DFT results

RuIrSi$_{4}$ (R$\bar{3}$m) by GGA-PBEsol -> unit cell volume (hexagonal axes) 269.2 Å³, number of formula units Z 3
cubic spinel zinc indate by GGA-PBEsol -> unit cell volume 709.2 Å³, number of formula units Z 8
hafnia (P4$_{2}$/nmc) by r²SCAN -> conventional cell volume (6 atoms) 65.60 Å³, volume per atom 10.93 Å³
vacancy-ordered double perovskite Rb2HfCl6 (Fm-3m) by r2SCAN+rVV10 -> cell volume V 1007 Å³, number of atoms in the cell 36
lutetium oxyselenide (P$\bar{3}$m1) by r²SCAN -> cell volume 81.70 Å³, number of atoms in the cell 5, volume per atom 16.34 Å³
Ba$_{2}$La$_{2}$MnO$_{6}$ (I4/mmm) by MACE-MPA-0 (machine-learned potential) -> cell volume (Z = 2) 386.2 Å³, volume per atom 17.55 Å³
molybdenum sulfide selenide (Pm) by LDA -> unit cell volume (Z = 2) 110.3 Å³
ScF3 (Pm-3m) by r2SCAN+D3(BJ) -> unit cell volume (Z = 1) 65.15 Å³
C$_{5}$H$_{8}$Se$_{3}$ (C2/c) by HSE06+D3 -> unit cell volume 864.3 Å³, number of atoms in the cell 64
ordered Hf$_{0.5}$Ti$_{0.5}$O$_{2}$ (P2$_{1}$2$_{1}$2$_{1}$) by SevenNet-0 (machine-learned potential) -> cell volume (24 atoms) 291.9 Å³
Zr2PtAg (P4/mmm) by GGA-PBEsol -> unit cell volume 75.32 Å³, number of formula units Z 1
V4C2GaSn (P-6m2) by HSE -> unit cell volume 98.56 Å³, number of formula units Z 1